Calculated properties

We ran MACE-MPA-0 (machine-learned potential) on LaPt2Al2B (lanthanum platinum aluminum boride) (P4/mmm, #123) and found that its unit cell volume is 106.8 Å³, its number of atoms in the cell is 6 and its volume per atom is 17.79 Å³.
We ran GGA-PBE on the Ta-Ti compound Ta3Ti (Fm-3m, #225) and found that its conventional cell volume (16 atoms) is 287.3 Å³.
We ran r²SCAN on antiperovskite Ca3PbO (Pm-3m) and found that its cell volume V is 113.8 Å³ and its number of formula units Z is 1.
We ran GGA-PBE on Cs2AuCl4 (cesium gold chloride) (I4/mmm, #139) and found that its unit cell volume (14 atoms) is 478.0 Å³.
When GaN (gallium nitride) (P4_2/mnm, #136) is calculated with Stillinger-Weber (force field), the cell volume (8 atoms) is 100.4 Å³.
When beta-RuP4 (P-1, #2) is calculated with rVV10, the unit-cell volume (15 atoms) is 244.0 Å³.
We ran PET-MAD-S 1.6 (machine-learned potential) on parkerite-type Pd3Bi2Se2 and found that its unit cell volume (28 atoms) is 626.7 Å³.
We ran DFT-LDA on the Ti-Re-Co compound Ti3ReCo2 (P4/mmm, #123) and found that its unit cell volume (6 atoms) is 78.36 Å³.
When Cs8PdI6 (I4/mmm) is calculated with r2SCAN+rVV10, the unit-cell volume (Z = 2) is 1445 Å³.
We ran N12 on TiCoGe (titanium cobalt germanide) (Pnma, #62) and found that its volume of the unit cell (12 atoms) is 159.3 Å³.
We ran r²SCAN on CuPt-ordered InGaSb2 and found that its unit cell volume (hexagonal axes) is 384.5 Å³ and its number of formula units Z is 3.
We ran HSEsol+SOC on Cd3MgO (cadmium magnesium oxide) (Pm-3m, #221) and found that its volume of the unit cell is 97.59 Å³ and its number of atoms in the cell is 5.
We ran r²SCAN on CuPt-ordered GaAs0.5P0.5 and found that its cell volume V (hexagonal axes, 12 atoms) is 257.6 Å³.
When Ga5AlP6 (P3m1) is calculated with GFN1-xTB (tight binding), the volume of the conventional unit cell (12 atoms) is 268.1 Å³.
When WTiSe2Te2 (P-6m2) is calculated with PBE+D3(BJ), the volume of the unit cell is 133.7 Å³ and the number of formula units Z is 1.
When TiSi (titanium silicide) (Cmmm, #65) is calculated with PET-OMAD-S (machine-learned potential), the cell volume (4 atoms) is 56.36 Å³ and the volume per atom is 14.09 Å³.